Computed values

Q: What does GGA-PBEsol give for Pb5Ge2Sn3 [Imm2] (+1% biaxial strain in the (010) plane)?
A: The calculated band gap E_g is 0.0 eV.